Computed values

When V<sub>2</sub>MnBaK<sub>2</sub>O<sub>8</sub> (P-3m1, #164) is calculated with HSE, the ΔE<sub>f</sub> is -2.53 eV/atom.
When Ge<sub>2</sub>Te<sub>5</sub> (C2/m, #12) is calculated with HSE, the ΔE<sub>f</sub> is 0.01 eV/atom.
When Bi<sub>2</sub>Sr<sub>3</sub>O<sub>4</sub>Te<sub>2</sub> (R-3m, #166) is calculated with HSE06+D3(BJ), the ΔE<sub>f</sub> is -1.73 eV/atom.
We ran r²SCAN on Al<sub>3</sub>Ir<sub>2</sub>NiTi<sub>2</sub>Hf (Amm2, #38) and found that its ΔE<sub>f</sub> is -0.86 eV/atom.
When In4AlN3Sb2 (Cm) is calculated with r2SCAN+SOC (remark: doubtful: it includes the strain energy of another functional's geometry), the ΔE<sub>f</sub> is -0.12 eV/atom.
When In<sub>3</sub>GaP<sub>3</sub>Bi (Pmm2, #25) is calculated with HSE (remark: doubtful: it includes the strain energy of another functional's geometry), the ΔE<sub>f</sub> is -0.22 eV/atom.
When carbon dioxide (P4<sub>2</sub>/mnm, #136) is calculated with TM (remark: doubtful: it includes the strain energy of another functional's geometry), the ΔE<sub>f</sub> is -1.30 eV/atom.
When TaNb3W4 (Pmmm) is calculated with MACE-MPA-0 (machine-learned potential), the ΔE<sub>f</sub> is -0.06 eV/atom.
When olivine-type Mg<sub>2</sub>GeSe<sub>4</sub> is calculated with r²SCAN, the ΔE<sub>f</sub> is -0.99 eV/atom.
We ran GGA-PBEsol on indium antimonate (P4/m, #83) and found that its ΔE<sub>f</sub> is -1.47 eV/atom.
When Os<sub>2</sub>LuGe<sub>2</sub> (I4/mmm, #139) is calculated with HSE, the ΔE<sub>f</sub> is -0.42 eV/atom.
When RhZnTi<sub>4</sub> (P4/nmm, #129) (superlattice with a 2 + 2 repeat) is calculated with PET-MAD-S 1.6 (machine-learned potential), the ΔE<sub>f</sub> is -0.44 eV/atom.
When SnPt<sub>7</sub>Pd (Imm2, #44) is calculated with SevenNet-l3i5 (machine-learned potential), the ΔE<sub>f</sub> is -0.16 eV/atom.
We ran r²SCAN on Ag<sub>2</sub>MgCa<sub>6</sub> (Immm, #71) and found that its ΔE<sub>f</sub> is -0.17 eV/atom.
We ran HSE on InCd<sub>2</sub>CuS<sub>4</sub> (I-42m, #121) and found that its ΔE<sub>f</sub> is -0.70 eV/atom.
When PbLaS<sub>2</sub>Cl (P2<sub>1</sub>/m, #11) is calculated with GGA-PBEsol, the ΔE<sub>f</sub> is -1.56 eV/atom.